Computed values

| compound | space group | theory | result |
|---|---|---|---|
| MgNb2S4 | Pnnm | r2SCAN | electron effective mass along [010] 0.46 m₀; effective electron mass in the a direction 0.84 m₀; m_e* along c 0.90 m₀ |
| triclinic C20H16N2O | P-1 | r2SCAN+rVV10 | electron effective mass m_e* at 20° to [01−1] 9.1 m₀; electron effective mass m_e* at 9° to [011] 15 m₀ |
| orthorhombic PdSeO3 | Pnma | r2SCAN | effective electron mass in the a direction 0.55 m₀; m_e* along c 3.0 m₀; electron effective mass along [010] 3.2 m₀ |
| C10H8N6 | P21/c | r2SCAN+rVV10 | electron effective mass along [010] 1.4 m₀; electron effective mass m_e* at 3° from a 6.2 m₀; electron effective mass at 3° from the normal to the ab plane 33 m₀ |
| monoclinic Sc3US6 | P21/m | r2SCAN | electron effective mass along [010] 0.86 m₀; electron effective mass m_e* at 11° from a 16 m₀; electron effective mass at 11° from the normal to the ab plane 37 m₀ |
| triclinic BaCoNb2O8 | P-1 | r2SCAN+U | electron effective mass along [010] 9.3 m₀ |
| orthorhombic FeSeS | Pmn21 | r2SCAN | m_e* along c 1.4 m₀; effective electron mass in the a direction 1.7 m₀; electron effective mass along [010] 1.7 m₀ |
| RbBiCrI6 | C2 | r2SCAN+U+rVV10 | electron effective mass along [010] 5.8 m₀; electron effective mass m_e* at 17° to [101] 7.3 m₀; electron effective mass m_e* at 16° to [10−1] 23 m₀ |
| rhombohedral NaTl2PuI6 | R3 | r2SCAN+rVV10 | electron eff. mass (ab plane) 24 m₀; m_e* along c 14 m₀ |
| tetragonal Rb2NaNi2F7 | I4/mmm | r2SCAN+U | electron eff. mass (ab plane) 3.0 m₀ |
| triclinic Pr5Si2O8(SeO3)3F | P-1 | r2SCAN | electron effective mass m_e* at 2° from a 2.3 m₀; electron effective mass at 19° from the normal to the ac plane 8.1 m₀ |
| monoclinic ZnNiAs2O7 | P21/c | r2SCAN+U | m_e* along [10−1] 0.35 m₀; electron effective mass along [010] 0.36 m₀; electron effective mass m_e* at 17° to [101] 0.37 m₀ |